r2SCAN+rVV10 gives Si0.61Y0.39O1.078N0.484 glass (remark: a learned potential made the glass; this method failed its lab check; its conductivities tend to be low) a thermal conductivity (Allen-Feldman, 600 K) of 0.924 W m⁻¹ K⁻¹.
r2SCAN gives MgTiB4 in No. 191 a reflectivity at 450 nm of 38 %, a reflectivity at 550 nm of 42 %, a reflectivity at 633 nm of 41 % and a reflectivity at 650 nm of 41 %.